Computed values

monoclinic Ag5Au5Mg2 (space group C2/m) was studied in DFT-r2SCAN, where its average Bader volume of Mg equals 5.9 Å³, its average Bader volume of Ag equals 17.6 Å³ and its average Bader volume of Au equals 21.9 Å³.
Within DFT-r2SCAN, tetragonal Co2FeTi (space group P4/mmm) is found to have an average Bader volume of Ti of 9.6 Å³, an average Bader volume of Fe of 11.6 Å³ and an average Bader volume of Co of 14.2 Å³.
Within r2SCAN+rVV10, NaPdPSe4 (space group I4/mcm) is found to have an average Bader volume of Na of 10.2 Å³, an average Bader volume of Pd of 22.9 Å³, an average Bader volume of P of 14.4 Å³ and an average Bader volume of Se of 32.3 Å³.
rhombohedral CuNi3Se6 (space group R3) was studied in DFT-r2SCAN, where its average Bader volume of Cu equals 11.6 Å³, its average Bader volume of Ni equals 10.8 Å³ and its average Bader volume of Se equals 22.1 Å³.
Sb3Se2 (space group R-3m) was studied in r2SCAN+rVV10, where its average Bader volume of Sb equals 26.9 Å³ and its average Bader volume of Se equals 28.9 Å³.
Within DFT-r2SCAN, orthorhombic AlCaMg (space group Pmmn) is found to have an average Bader volume of Ca of 16.8 Å³, an average Bader volume of Mg of 9.4 Å³ and an average Bader volume of Al of 52.2 Å³.
Within DFT-r2SCAN, tetragonal Au2Cu5Pd (space group I4/mmm) is found to have an average Bader volume of Pd of 15.2 Å³, an average Bader volume of Cu of 11.3 Å³ and an average Bader volume of Au of 17.9 Å³.
orthorhombic Au2BaGa (space group Pnma) was studied in DFT-r2SCAN, where its average Bader volume of Ba equals 25.5 Å³, its average Bader volume of Au equals 27.0 Å³ and its average Bader volume of Ga equals 17.8 Å³.
Within r2SCAN+rVV10, triclinic I10La6Os (space group P-1) is found to have an average Bader volume of La of 24.5 Å³, an average Bader volume of Os of 39.1 Å³ and an average Bader volume of I of 51.5 Å³.
cubic AlCl6Cs2Na (space group Fm-3m) was studied in r2SCAN+rVV10, where its average Bader volume of Cs equals 34.9 Å³, its average Bader volume of Na equals 9.0 Å³, its average Bader volume of Al equals 4.2 Å³ and its average Bader volume of Cl equals 30.2 Å³.
Within DFT-r2SCAN, orthorhombic As2Sc5Se2 (space group Cmce) is found to have an average Bader volume of Sc of 12.2 Å³, an average Bader volume of As of 27.6 Å³ and an average Bader volume of Se of 30.4 Å³.
Within DFT-r2SCAN, ScTaGe (space group I4/mmm) is found to have an average Bader volume of Sc of 12.0 Å³, an average Bader volume of Ta of 17.9 Å³ and an average Bader volume of Ge of 26.8 Å³.
trigonal Al2O8Sr3Ti (space group P-3m1) was studied in DFT-r2SCAN, where its average Bader volume of Sr equals 16.3 Å³, its average Bader volume of Al equals 3.5 Å³, its average Bader volume of Ti equals 6.7 Å³ and its average Bader volume of O equals 15.0 Å³.
rhombohedral Br3InSn (space group R-3) was studied in r2SCAN+rVV10, where its average Bader volume of In equals 30.7 Å³, its average Bader volume of Sn equals 28.5 Å³ and its average Bader volume of Br equals 37.5 Å³.
CsBiF4 (space group Cmcm) was studied in DFT-r2SCAN, where its average Bader volume of Cs equals 38.0 Å³, its average Bader volume of Bi equals 18.3 Å³ and its average Bader volume of F equals 18.6 Å³.
Within DFT-r2SCAN, tetragonal Ca2MgNSn (space group P4/mmm) is found to have an average Bader volume of Ca of 13.8 Å³, an average Bader volume of Mg of 7.1 Å³, an average Bader volume of Sn of 49.0 Å³ and an average Bader volume of N of 21.7 Å³.
Within DFT-r2SCAN, tetragonal Ba4O12Ta2TiZn (space group I41/amd) is found to have an average Bader volume of Ba of 21.0 Å³, an average Bader volume of Zn of 8.8 Å³, an average Bader volume of Ti of 7.0 Å³, an average Bader volume of Ta of 8.9 Å³ and an average Bader volume of O of 12.6 Å³.
Within DFT-r2SCAN, tetragonal Al8Cr4Th (space group I4/mmm) is found to have an average Bader volume of Th of 23.4 Å³, an average Bader volume of Cr of 16.4 Å³ and an average Bader volume of Al of 15.7 Å³.
Within DFT-r2SCAN, HgAt2O6 (space group P21) is found to have an average Bader volume of Hg of 18.4 Å³, an average Bader volume of At of 16.1 Å³ and an average Bader volume of O of 14.5 Å³.
triclinic C36H20F8N4O8 (space group P-1) was studied in r2SCAN+rVV10, where its average Bader volume of C equals 9.1 Å³, its average Bader volume of H equals 4.8 Å³, its average Bader volume of O equals 17.7 Å³, its average Bader volume of N equals 13.9 Å³ and its average Bader volume of F equals 14.8 Å³.
orthorhombic TaTi3 (space group Imm2) was studied in DFT-r2SCAN, where its average Bader volume of Ti equals 14.5 Å³ and its average Bader volume of Ta equals 26.9 Å³.
Within DFT-r2SCAN, orthorhombic Ba3N3Ru (space group Cmcm) is found to have an average Bader volume of Ba of 25.8 Å³, an average Bader volume of Ru of 21.1 Å³ and an average Bader volume of N of 16.9 Å³.
Within DFT-r2SCAN, tetragonal Ga2MgRuSr (space group P4/mmm) is found to have an average Bader volume of Sr of 21.4 Å³, an average Bader volume of Mg of 9.5 Å³, an average Bader volume of Ru of 33.7 Å³ and an average Bader volume of Ga of 24.8 Å³.
Within DFT-r2SCAN, monoclinic Bi6O15P2Zn (space group C2) is found to have an average Bader volume of Bi of 18.8 Å³, an average Bader volume of Zn of 10.7 Å³, an average Bader volume of P of 2.9 Å³ and an average Bader volume of O of 14.3 Å³.